Calculated properties

- NdSbSe(1 0 0) (Pnma): DFT (r2SCAN) (remark: on (100), N next to Nd, H to Se) Ea(NH3* dissociation, r2SCAN) 2.14 eV, dissociative adsorption barrier of gas-phase NH3 (r2SCAN) 1.12 eV, DFT-r2SCAN energy of side-by-side NH3 dissociation products 1.09 eV, r2SCAN transition-state energy for NH3 dissociation 1.123 eV